First-principles data

AlCoSrO6 [P-31c] by PBEsol -> unit cell volume (18 atoms) 223.5 Å³
Ti$_{2}$TaSe$_{4}$ (titanium tantalum selenide) [C2/m] by r2SCAN -> unit cell volume 276.9 Å³, number of atoms in the cell 14
FeGaSi (iron gallium silicide) [Pmmm] by r2SCAN+rVV10 -> unit cell volume 42.12 Å³, number of atoms in the cell 3, volume per atom 14.04 Å³
Ga2Al2Sb3P [P3m1] by PBEsol -> conventional cell volume (8 atoms) 212.5 Å³, volume per atom 26.57 Å³
BP [P-6m2] by LDA -> unit cell volume 61.46 Å³, number of formula units Z 2
ScFeSi (scandium iron silicide) [Pnma] by r2SCAN -> conventional cell volume 184.6 Å³, number of atoms in the cell 12
Be$_{3}$S$_{3}$TeZn [R3m] by PET-MAD-S 1.6 (machine-learned potential) -> volume of the unit cell (hexagonal axes) 420.5 Å³, number of atoms in the cell 24, volume per atom 17.52 Å³
intermetallic Zn$_{4}$NiCuGa$_{2}$ [P4/mmm] by PBEsol -> unit-cell volume (8 atoms) 109.7 Å³
Ag [I4/mmm] by MACE-MPA-0 (machine-learned potential) -> unit cell volume 36.52 Å³, number of atoms in the cell 2
intermetallic PdMgSn [F$\bar{4}$3m] by MS-B86bl -> unit cell volume 251.8 Å³, number of atoms in the cell 12
W3Ag [Cmmm] by r2SCAN+rVV10 -> cell volume (8 atoms) 127.5 Å³, volume per atom 15.94 Å³
Cl$_{4}$MoO [I4] by r2SCAN+D4 -> cell volume V (12 atoms) 284.5 Å³, volume per atom 23.71 Å³
FNi$_{3}$O$_{3}$ [R$\bar{3}$m] by r2SCAN+U -> cell volume (hexagonal axes, 42 atoms) 438.9 Å³, volume per atom 10.45 Å³
As$_{4}$STe$_{2}$ [R$\bar{3}$m] by PET-OMat-S+D3(BJ) (machine-learned potential) (remark: doubtful: it relaxed to a cell whose proportions differ from the given one's by over 8%) -> unit-cell volume (hexagonal axes) 488.0 Å³, number of atoms in the cell 21
FN$_{5}$Y$_{6}$ [C2/m] by r2SCAN+SOC -> unit cell volume (24 atoms) 352.7 Å³
wurtzite AlP [P6$_{3}$mc] by vdW-DF-cx -> unit cell volume (Z = 2) 82.37 Å³